First-principles data

crystal; space group; method; result
Ge2ON2; Cmc2_1, orthorhombic; DFT (r2SCAN); "field gradient Vzz (O) 11.6 ×10²¹ V/m²; field gradient's asymmetry (O) 0.61; quadrupole coupling size (O) 7.20 MHz; highest NQR line (O) 2.03 MHz"
Sc4AsPSe2; P2/m, monoclinic; DFT (r2SCAN); "field gradient Vzz (As) 0.23 ×10²¹ V/m²; field gradient's asymmetry (As) 0.33; quadrupole coupling size (As) 1.74 MHz; highest NQR line (As) 0.884 MHz; field gradient Vzz (P) 0.20 ×10²¹ V/m²; field gradient's asymmetry (P) 0.79"
Pb2Bi2Se2S3; P-3m1, trigonal; r²SCAN+rVV10; "field gradient Vzz (Pb) -0.72 ×10²¹ V/m²; field gradient's asymmetry (Pb) 0.00; field gradient Vzz (Bi) 0.019 ×10²¹ V/m²; field gradient's asymmetry (Bi) 0.00; quadrupole coupling size (Bi) 0.190 MHz; highest NQR line (Bi) 0.032 MHz"
RbTlSiSe2S; C2/m, monoclinic; r²SCAN+rVV10; "field gradient Vzz (Si) 2.13 ×10²¹ V/m²; field gradient's asymmetry (Si) 0.89; field gradient Vzz (S) -11.6 ×10²¹ V/m²; field gradient's asymmetry (S) 0.66; quadrupole coupling size (S) 19.5 MHz; highest NQR line (S) 10.4 MHz"
Tb3Cu3Sb4; I-43d, cubic; DFT (r2SCAN); "field gradient Vzz (Cu) 0.33 ×10²¹ V/m²; field gradient's asymmetry (Cu) 0.00; quadrupole coupling size (Cu) 1.75 MHz; highest NQR line (Cu) 0.877 MHz; field gradient Vzz (Sb) -16.9 ×10²¹ V/m²; field gradient's asymmetry (Sb) 0.00"
KTl2GaF6; Fm-3m, cubic; DFT (r2SCAN); "field gradient Vzz (K) 0.00 ×10²¹ V/m²; field gradient Vzz (Tl) 0.00 ×10²¹ V/m²; field gradient Vzz (Ga) 0.00 ×10²¹ V/m²; field gradient Vzz (F) 6.85 ×10²¹ V/m²; field gradient's asymmetry (F) 0.00"
Cu8As2P; Immm, orthorhombic; DFT (r2SCAN); "field gradient Vzz (As) 3.83 ×10²¹ V/m²; field gradient's asymmetry (As) 0.27; quadrupole coupling size (As) 28.8 MHz; highest NQR line (As) 14.6 MHz; field gradient Vzz (P) -1.75 ×10²¹ V/m²; field gradient's asymmetry (P) 0.55"
NaAuC2; P4/mmm; DFT (r2SCAN); "field gradient Vzz (Na) 1.75 ×10²¹ V/m²; field gradient's asymmetry (Na) 0.00; quadrupole coupling size (Na) 4.41 MHz; highest NQR line (Na) 2.20 MHz; field gradient's asymmetry (C) 0.00"
CaAu5Zn; I-4m2, tetragonal; DFT (r2SCAN); "field gradient Vzz (Ca) 0.22 ×10²¹ V/m²; field gradient's asymmetry (Ca) 0.00; quadrupole coupling size (Ca) 0.218 MHz; highest NQR line (Ca) 0.047 MHz; field gradient Vzz (Zn) -4.14 ×10²¹ V/m²; field gradient's asymmetry (Zn) 0.00"
Zr8Rh3Ag; P4/mmm, tetragonal; DFT (r2SCAN); "field gradient Vzz (Ag) -5.85 ×10²¹ V/m²; field gradient's asymmetry (Ag) 0.00"
Sc6PTe3Se2; C2/m, monoclinic; DFT (r2SCAN); "field gradient Vzz (P) -0.18 ×10²¹ V/m²; field gradient's asymmetry (P) 0.87; field gradient Vzz (Se) -2.58 ×10²¹ V/m²; field gradient's asymmetry (Se) 0.09"
YSc2PdO; P4/mmm, tetragonal; DFT (r2SCAN); "field gradient Vzz (Y) 0.32 ×10²¹ V/m²; field gradient's asymmetry (Y) 0.00; field gradient Vzz (Sc) -3.06 ×10²¹ V/m²; field gradient's asymmetry (Sc) 0.40; quadrupole coupling size (Sc) 16.3 MHz; highest NQR line (Sc) 3.43 MHz"
Mn4Co2GeSi; P-4m2; DFT (r2SCAN); "field gradient Vzz (Co) -0.65 ×10²¹ V/m²; field gradient's asymmetry (Co) 0.26; quadrupole coupling size (Co) 6.64 MHz; highest NQR line (Co) 1.41 MHz; field gradient Vzz (Ge) 1.12 ×10²¹ V/m²; field gradient's asymmetry (Ge) 0.00"
epsilon-nickel nitride; -; DFT (r2SCAN); "field gradient Vzz (Ni) 7.35 ×10²¹ V/m²; field gradient's asymmetry (Ni) 0.26; quadrupole coupling size (Ni) 28.8 MHz; highest NQR line (Ni) 14.6 MHz; field gradient Vzz (N) 0.44 ×10²¹ V/m²; field gradient's asymmetry (N) 0.00"
Y2Ti4Si3N3; C2/c; DFT (r2SCAN); "field gradient Vzz (Y) 1.30 ×10²¹ V/m²; field gradient's asymmetry (Y) 0.70"
C14H14CdN2O5S2; C2/c, monoclinic; r²SCAN+rVV10; "field gradient Vzz (N) -6.71 ×10²¹ V/m²; field gradient's asymmetry (N) 0.04; quadrupole coupling size (N) 3.32 MHz; highest NQR line (N) 2.52 MHz; field gradient Vzz (Cd) -8.06 ×10²¹ V/m²; field gradient's asymmetry (Cd) 0.33"